First-principles data

At the r2SCAN level, BaMg2UN4 [Fmm2, no. 42] shows a cell volume of 490.2 Å³ and a number of atoms in the cell of 32.
At the HISS+SOC level, V3In [Cmcm, no. 63] shows a conventional cell volume of 239.9 Å³, a number of formula units Z of 4 and a volume per atom of 14.99 Å³.